Calculated properties

According to PBEsol, hcp Hf [P6$_{3}$/mmc, No. 194] ([0001]–[11$\bar{2}$0] shear strain: +1.5%) has a ρ(300 K) of 30.4 μΩ cm. In experiments on unstrained Hf (hcp, P63/mmc), the resistivity is 30 μΩ cm (293 K).